Simulation summary

YAl3N4 (space group Cm) by DFT (r2SCAN) => second-order elastic constant C11 262 GPa, second-order elastic constant C12 107 GPa, second-order elastic constant C13 121 GPa, second-order elastic constant C22 299 GPa, second-order elastic constant C23 109 GPa, second-order elastic constant C33 282 GPa
Pd2AuGe4 (space group R-3m) by DFT (r2SCAN) => second-order elastic constant C11 129 GPa, second-order elastic constant C12 102 GPa, second-order elastic constant C13 89.9 GPa, second-order elastic constant C33 188 GPa, second-order elastic constant C44 18.1 GPa, second-order elastic constant C14 -4.1 GPa
Sc₅Ni₄Ga (space group P4/mmm) by DFT (r2SCAN) => second-order elastic constant C11 167 GPa, second-order elastic constant C12 76.3 GPa, second-order elastic constant C13 86.1 GPa, second-order elastic constant C33 153 GPa, second-order elastic constant C44 54.7 GPa, second-order elastic constant C66 55.3 GPa
Na₂MgSiO₄ (space group Pc) by DFT (r2SCAN) => second-order elastic constant C46 0.1 GPa
MnCo (space group Imma) by DFT (r2SCAN) => second-order elastic constant C44 48.0 GPa, second-order elastic constant C55 114 GPa, second-order elastic constant C66 114 GPa
MgGa₇ (space group Fm3̄m) by DFT (r2SCAN) => second-order elastic constant C11 71.1 GPa, second-order elastic constant C12 49.4 GPa, second-order elastic constant C44 10.2 GPa
Y₄PSe₃ (space group I4/mmm) by DFT (r2SCAN) => second-order elastic constant C11 211 GPa, second-order elastic constant C12 25.7 GPa, second-order elastic constant C13 26.1 GPa, second-order elastic constant C33 180 GPa, second-order elastic constant C44 30.6 GPa, second-order elastic constant C66 30.7 GPa
K₂BaCu(NO₂)₆ (space group Fmmm) by DFT (r2SCAN) => second-order elastic constant C11 69.0 GPa, second-order elastic constant C12 19.3 GPa, second-order elastic constant C13 11.5 GPa, second-order elastic constant C22 67.1 GPa, second-order elastic constant C23 11.0 GPa, second-order elastic constant C33 56.6 GPa